Computed values

| compound | space group | functional | remark | result |
|---|---|---|---|---|
| TiMnFePt | No. 216 | rVV10 | - | conventional cell volume 227.4 Å³; number of formula units Z 4 |
| HgCr2S4 | Fd-3m | B3LYP | - | unit cell volume 1141 Å³; number of atoms in the cell 56; volume per atom 20.38 Å³ |
| TaWFe2Co8 | No. 115 | MACE-MPA-0 (machine-learned potential) | - | conventional cell volume (Z = 2) 287.8 Å³ |
| BaSnO3 (barium stannate) | No. 194 | PBEsol | - | unit-cell volume 437.0 Å³; number of atoms in the cell 30; volume per atom 14.57 Å³ |
| Ca2Mn2O7 | P-1 | r2SCAN+U | - | cell volume 279.8 Å³; number of formula units Z 2 |
| Th2N2Se | No. 164 | r2SCAN+rVV10 | - | cell volume 100.7 Å³; number of atoms in the cell 5 |
| Pt5Ni4Au | No. 123 | LDA | doubtful | unit-cell volume 131.0 Å³; number of atoms in the cell 10 |
| TiNbO4 | No. 115 | SevenNet-0 (machine-learned potential) | - | unit cell volume 62.61 Å³; number of atoms in the cell 6 |
| Cs2Pb(NO3)2Cl2 | I41/amd | r2SCAN | - | volume of the unit cell 1071 Å³; number of atoms in the cell 52 |
| CaHfIr2Al | No. 119 | PET-OMat-S (machine-learned potential) | - | unit cell volume (Z = 2) 202.8 Å³ |
| CaC2-I | I4/mmm | optB88-vdW | - | volume of the unit cell 95.22 Å³; number of atoms in the cell 6 |
| CrPdPt | No. 99 | PBE | - | unit cell volume (12 atoms) 175.1 Å³ |
| K2Cu2SSe | No. 38 | r2SCAN+D3(BJ)-ATM | - | volume of the conventional unit cell 332.7 Å³; number of formula units Z 2; volume per atom 27.73 Å³ |
| CsYZnTe3 | No. 63 | r2SCAN | - | cell volume (Z = 4) 885.8 Å³ |
| Cs6AgAuO2 | P-6m2 | r2SCAN | - | unit cell volume (Z = 1) 390.7 Å³ |
| KB3O5 (potassium triborate) | No. 14 | PBE | - | volume of the unit cell 1365 Å³; number of formula units Z 12; volume per atom 12.64 Å³ |
| double perovskite barium holmium tantalate | - | r2SCAN | - | unit-cell volume (Z = 4) 603.0 Å³ |
| Y4Si5Ge | No. 12 | r2SCAN | - | unit-cell volume 405.7 Å³; number of formula units Z 2; volume per atom 20.28 Å³ |
| In6NP3Sb2 | No. 156 | PBE | - | volume of the conventional unit cell 332.0 Å³; number of atoms in the cell 12; volume per atom 27.67 Å³ |
| Ti2Al3Ir3 | No. 166 | r2SCAN | - | cell volume (hexagonal axes) 709.5 Å³; number of atoms in the cell 48 |
| ordered In0.75Al0.25Sb0.25P0.5As0.25 | No. 46 | PBEsol | - | volume of the conventional unit cell 859.3 Å³; number of atoms in the cell 32 |
| zinc blende mercury telluride | - | HSE06 | - | cell volume V 282.8 Å³; number of atoms in the cell 8; volume per atom 35.35 Å³ |
| W3MoS8 | No. 187 | rev-vdW-DF2 | - | volume of the unit cell 215.4 Å³; number of formula units Z 1 |
| PbSnSSe | No. 160 | PET-OMAD-S (machine-learned potential) | - | cell volume (hexagonal axes) 311.8 Å³; number of formula units Z 3 |
| Mg4Mo2O9 | No. 165 | HSE06 | - | conventional cell volume 312.0 Å³; number of formula units Z 2; volume per atom 10.40 Å³ |
| Ag3CuSe3 | No. 12 | r2SCAN | - | volume of the conventional unit cell 581.0 Å³; number of formula units Z 4 |
| Ag2WSe4 | No. 121 | r2SCAN+rVV10 | - | unit cell volume 373.5 Å³; number of formula units Z 2 |
| Mg2HfAs | Pbcm | r2SCAN+rVV10 | - | cell volume V 1703 Å³; number of formula units Z 20 |
| PbCdSn2S4 | Imma | PET-OMat-S (machine-learned potential) | - | unit cell volume (Z = 4) 785.5 Å³ |
| NaBaHg2F5 | No. 140 | r2SCAN+rVV10 | - | unit cell volume (Z = 4) 560.5 Å³; volume per atom 15.57 Å³ |
| C15H19NO2S | No. 2 | r2SCAN+rVV10 | - | cell volume V 634.6 Å³; number of atoms in the cell 76 |
| Ni2AuZn | No. 65 | LDA | - | cell volume V 98.96 Å³; number of formula units Z 2 |